Simulation summary

r2SCAN+rVV10 with dielectric-dependent hybrid r2SCAN band edges gives tetragonal AlInP<sub>2</sub>(100) [zincblende (110)]/tetragonal InGaAs<sub>2</sub>(112) [zincblende (110)], fit 3 (remark: not checked against measurements) a valence offset (film less substrate) of -0.86 eV and a conduction offset (film less substrate) of 0.92 eV.
r2SCAN predicts that palladium silver germanide (Pd<sub>6</sub>Ag<sub>2</sub>Ge) (P-62m, hexagonal) has a unscreened plasma energy of free electrons of 4.95 eV, a least unscreened plasma energy over polarisations of 4.50 eV, a plasmonic quality −ε1/ε2 at 633 nm of 0.41, a sunlight absorbed by an opaque piece of 36 %, a daylight through a 10 nm film of 26 % and a width of hyperbolic range of 0.00 eV.
r2SCAN gives the Sr-Zn-Sn compound SrZn<sub>3</sub>Sn<sub>2</sub> (C2/m, monoclinic) a resistivity times mean free path along worst axis of 59.6 ×10⁻¹⁶ Ω m².
r2SCAN gives durangite (NaAl(AsO<sub>4</sub>)F) an elastic constant (C44) of 43.9 GPa, an elastic constant (C55) of 84.1 GPa, an elastic constant (C66) of 70.9 GPa, an elastic constant (C15) of 29.1 GPa, an elastic constant (C25) of 4.2 GPa and an elastic constant (C35) of 0.4 GPa.